Calculated properties

amorphous Ge47Se28Te25 by r²SCAN+rVV10 (remark: a learned potential made the glass) → mass density 5.159 g/cm3, E-modulus 28.976 GPa, mean coordination number ⟨r⟩ 2.943, average bond length d$_{avg}$ 2.604 angstrom, formation energy per atom (E$_{form}$) -0.047 eV/atom
amorphous Al$_{25.2}$Hf$_{9.2}$Y$_{3.8}$O$_{61.8}$ by r²SCAN+rVV10 (remark: a learned potential made the glass) → mass density 5.17 g/cm3
CrRh$_{3}$S$_{4}$ (space group P$\bar{4}$3m, no. 215) by r2SCAN meta-GGA (remark: elastically unstable) → ρ 5.05 g/cm3
ScB$_{3}$C$_{3}$ (space group P$\bar{6}$2m, no. 189) by r2SCAN meta-GGA → ρ 2.62 g/cm3, E$_{hull}$ (compound itself excluded from the hull) 48 meV atom⁻¹, atomisation energy per atom 6.85 eV/atom
LaCu$_{5}$Si (space group P3, no. 143), no spin by r2SCAN meta-GGA → ρ 7.11 g/cm3, atomisation energy per atom 4.18 eV/atom, DOS at E$_{F}$ 0.393 per eV per atom
MnFeGa$_{2}$ (space group Pmmn, no. 59) by r2SCAN meta-GGA → ρ 7.73 g/cm3, E$_{hull}$ (compound itself excluded from the hull) 49 meV atom⁻¹, atomisation energy per atom 3.52 eV/atom, DOS at E$_{F}$ 0.38 per eV per atom
cobalt-niobium-phosphorus glass (79 at.% Co, 10 at.% Nb and 11 at.% P) by r2SCAN meta-GGA (remark: a learned potential made the glass) → mass density 8.49 g/cm3
Pd3Hg5Te (space group P-4m2) by r²SCAN+rVV10 → ρ 12.11 g/cm3, atomisation energy per atom 2.36 eV/atom, DOS at E$_{F}$ 0.27 per eV per atom
CaHf$_{2}$ZrN$_{4}$ (space group R$\bar{3}$m, no. 166) by r2SCAN meta-GGA → ρ 9.14 g/cm3, E$_{hull}$ (compound itself excluded from the hull) 12 meV atom⁻¹, atomisation energy per atom 6.84 eV/atom, DOS at E$_{F}$ 0.20 per eV per atom
B2 LuIr (space group Pm-3m) by r2SCAN meta-GGA → ρ 16.43 g/cm3, E$_{hull}$ (compound itself excluded from the hull) -99 meV atom⁻¹, atomisation energy per atom 6.74 eV/atom, DOS at E$_{F}$ 0.31 per eV per atom
Rb$_{2}$PdSe$_{2}$ (space group Immm, no. 71) by r²SCAN+rVV10 → ρ 5.02 g/cm3, E$_{hull}$ (compound itself excluded from the hull) -53 meV atom⁻¹, atomisation energy per atom 3.35 eV/atom
AgZn$_{2}$InPo$_{4}$ (space group I$\bar{4}$2m, no. 121) by r2SCAN meta-GGA → ρ 7.16 g/cm3, E$_{hull}$ (compound itself excluded from the hull) 18 meV atom⁻¹, atomisation energy per atom 2.36 eV/atom
V$_{6}$GeAs (space group Pm$\bar{3}$, no. 200) by r²SCAN+rVV10 → ρ 7.21 g/cm3, E$_{hull}$ (compound itself excluded from the hull) -5 meV atom⁻¹, atomisation energy per atom 5.06 eV/atom, DOS at E$_{F}$ 0.97 per eV per atom
Ba$_{2}$Ti$_{2}$O$_{5}$ (space group P4/mmm, no. 123) by r²SCAN+U → ρ 5.75 g/cm3
Y$_{2}$TiN$_{2}$ (space group Cm, no. 8) by r2SCAN meta-GGA → ρ 5.36 g/cm3, E$_{hull}$ (compound itself excluded from the hull) 31 meV atom⁻¹, atomisation energy per atom 6.08 eV/atom, DOS at E$_{F}$ 0.26 per eV per atom
Cu2BeSnS4 (space group I-4) by r²SCAN+rVV10 → ρ 4.38 g/cm3, E$_{hull}$ (compound itself excluded from the hull) 15 meV atom⁻¹, atomisation energy per atom 4.12 eV/atom
(C$_{6}$H$_{10}$N$_{2}$)Br$_{2}$ (space group P$\bar{1}$, no. 2) by r²SCAN+rVV10 → ρ 2.15 g/cm3, E$_{hull}$ (compound itself excluded from the hull) 145 meV atom⁻¹, atomisation energy per atom 4.35 eV/atom
TaSe$_{2}$S (space group P2$_{1}$/m, no. 11) by r2SCAN meta-GGA → ρ 7.36 g/cm3, E$_{hull}$ (compound itself excluded from the hull) 44 meV atom⁻¹, atomisation energy per atom 4.75 eV/atom, DOS at E$_{F}$ 0.27 per eV per atom
LiTl$_{2}$GaF$_{6}$ (space group Fm$\bar{3}$m, no. 225) by r2SCAN meta-GGA → ρ 7.19 g/cm3, E$_{hull}$ (compound itself excluded from the hull) 10 meV atom⁻¹, atomisation energy per atom 3.97 eV/atom
Ag$_{2}$Ga$_{3}$Al$_{6}$ (space group R$\bar{3}$m, no. 166) by r2SCAN meta-GGA → ρ 5.38 g/cm3
Ag$_{2}$MnCr$_{2}$Se$_{6}$ (space group C2/m, no. 12) by r2SCAN meta-GGA → ρ 5.95 g/cm3
WRe$_{2}$Si (space group Fm$\bar{3}$m, no. 225) by HSE06 hybrid DFT → ρ 17.14 g/cm3, E$_{hull}$ (compound itself excluded from the hull) 138 meV atom⁻¹
CsIr$_{4}$Ga$_{3}$ (space group P4/mmm, no. 123) by r²SCAN+rVV10 → ρ 10.77 g/cm3, E$_{hull}$ (compound itself excluded from the hull) 419 meV atom⁻¹, atomisation energy per atom 4.94 eV/atom, DOS at E$_{F}$ 0.85 per eV per atom
InW$_{3}$O$_{6}$ (space group P$\bar{1}$, no. 2) by r2SCAN meta-GGA → ρ 8.54 g/cm3, E$_{hull}$ (compound itself excluded from the hull) 166 meV atom⁻¹, atomisation energy per atom 6.06 eV/atom, DOS at E$_{F}$ 0.16 per eV per atom